DFT results

- La2Te [Cmcm, no. 63]: r2SCAN+rVV10 mean Bader charge on lanthanum atoms 0.78 e, mean Bader charge on tellurium atoms -1.55 e
- ZrPd2Au [Pmmn, no. 59]: DFT-r2SCAN DOS at the Fermi level (SOC included) 0.40 per eV per atom
- ordered Sr3Sb1.5P0.5 [P2_1/c, no. 14]: r2SCAN+rVV10 shifted to the HSE06 gap refractive index for 589 nm light polarised at an angle of 6° to the a-axis 3.51, refractive index n for 589 nm light polarised almost normal to the a–b plane 3.67, refractive index along the b axis at 589 nm 3.83
- NbMoSi [P31m, no. 157], gallium substituting for silicon (9-fold site), 1 in 9: DFT-r2SCAN length of lattice vector a 6.936 Å, c 3.335 Å, mean dopant-site bond length (CN = 9) 2.699 Å, volume change per atom 0.482 %